Computed values

crystal	symmetry	system	method	formation energy [eV per atom]
tetragonal Mg₂CdHf	P4/mmm	-	DFT (r2SCAN)	0.04
Rh2Pd3Pt3	Pmmm	-	DFT (r2SCAN)	0.02
monoclinic HgZnCd₂S₄	Pm	superlattice period 1 + 1	DFT (PBEsol)	-0.54
tetragonal Al₃Ni₂Ru₄Ti₂Si	I4mm	-	PET-OMat-S (machine-learned potential)	-0.67